Computed values

Crystal	Symmetry	Method	Result
BaSnP2Se8	P-3	r2SCAN+rVV10	C15 -4.0 GPa
CaCrAl11	C2/m	r2SCAN	C11 158 GPa; C12 40.0 GPa; C13 43.1 GPa; C22 154 GPa; C23 57.4 GPa; C33 122 GPa
Sr(AsF6)F	P-1	r2SCAN	C11 80.3 GPa; C12 22.6 GPa; C13 10.2 GPa; C22 63.1 GPa; C23 40.1 GPa; C33 47.6 GPa
AgGaTeSe	I212121	r2SCAN+rVV10	C11 65.8 GPa; C12 44.0 GPa; C13 44.9 GPa; C22 72.6 GPa; C23 46.7 GPa; C33 62.4 GPa
Nb4Rh3Ir	Pmmm	r2SCAN	C44 113 GPa; C55 32.3 GPa; C66 116 GPa
Cd2TeS	I-42d	r2SCAN+rVV10	C11 62.8 GPa; C12 45.8 GPa; C13 46.4 GPa; C33 62.9 GPa; C44 22.6 GPa; C66 20.7 GPa
Ag3TaS4	P-43m	r2SCAN+rVV10	C11 56.5 GPa; C12 10.6 GPa; C44 6.0 GPa
Co3(P2O7)2	P-1	r2SCAN+U	C11 133 GPa; C12 42.3 GPa; C13 31.6 GPa; C22 78.5 GPa; C23 29.0 GPa; C33 105 GPa
ZnSb2F12	P-1	r2SCAN+rVV10	C11 50.6 GPa; C12 16.8 GPa; C13 14.0 GPa; C22 73.7 GPa; C23 20.3 GPa; C33 43.7 GPa
Mn(CO3)2	P21/c	r2SCAN+U	C46 1.0 GPa
C12H8O2N4	C2/m	r2SCAN+rVV10	C44 1.9 GPa; C55 9.8 GPa; C66 1.3 GPa; C15 0.6 GPa; C25 -0.3 GPa; C35 0.1 GPa
AgSn2TeS3	R-3m	r2SCAN+rVV10	C11 106 GPa; C12 49.7 GPa; C13 28.7 GPa; C33 51.7 GPa; C44 8.7 GPa; C14 2.2 GPa
Ca2Au7Al3	P2/m	r2SCAN	C44 30.0 GPa; C55 34.3 GPa; C66 41.2 GPa; C15 -5.3 GPa; C25 -2.2 GPa; C35 3.8 GPa
MgPd5	C2/m	r2SCAN	C46 -22.1 GPa
Sr2RhAgN	P4/mmm	r2SCAN	C11 109 GPa; C12 22.3 GPa; C13 35.6 GPa; C33 277 GPa; C44 24.3 GPa; C66 22.2 GPa
Ti13Rh8Al9	R3m	r2SCAN	C11 284 GPa; C12 95.3 GPa; C13 96.8 GPa; C33 289 GPa; C44 90.7 GPa; C14 5.2 GPa
Li8NbO6	P-1	r2SCAN	C11 196 GPa; C12 67.3 GPa; C13 54.8 GPa; C22 182 GPa; C23 65.8 GPa; C33 195 GPa
Mg8PtSn2	Immm	r2SCAN	C44 19.2 GPa; C55 17.2 GPa; C66 37.4 GPa
Ni13Al2	P-1	r2SCAN	C44 116 GPa; C55 109 GPa; C66 137 GPa; C14 8.6 GPa; C15 -39.2 GPa; C16 11.9 GPa
SrGe2F6	C2/m	r2SCAN+rVV10	C46 -14.5 GPa
CdCN3H6Br3	C2/c	r2SCAN+rVV10	C11 18.8 GPa; C12 8.4 GPa; C13 9.4 GPa; C22 27.3 GPa; C23 17.0 GPa; C33 37.5 GPa
RuAs3	P-1	r2SCAN	C24 -15.3 GPa; C25 2.7 GPa; C26 -31.0 GPa; C34 -1.5 GPa; C35 -13.5 GPa; C36 -1.8 GPa
Fe2(TeO3)3	Pnma	r2SCAN+U	C44 22.1 GPa; C55 22.7 GPa; C66 44.6 GPa
NdSbO4	P21/c	r2SCAN	C44 111 GPa; C55 57.5 GPa; C66 1.8 GPa; C15 5.6 GPa; C25 10.5 GPa; C35 -5.3 GPa